- intermetallic Pd$_{3}$AgCu$_{2}$ (space group No. 164): optB88-vdW density of states within about 0.2 eV of the Fermi level 0.497 states/eV per atom
- intermetallic Nb$_{3}$Ga$_{2}$ (space group No. 127): r2SCAN+SOC density of states within about 0.2 eV of the Fermi level 0.388 states/eV per atom
- Ti$_{2}$MnPd$_{2}$CoAl$_{2}$ (space group No. 115): PBEsol+SOC density of states within about 0.2 eV of the Fermi level 0.618 states/eV per atom, largest orbital moment on one atom, in size 0.007 μB
- BaAgF6 (space group R-3m): PBEsol density of states within about 0.2 eV of the Fermi level 0.652 states/eV per atom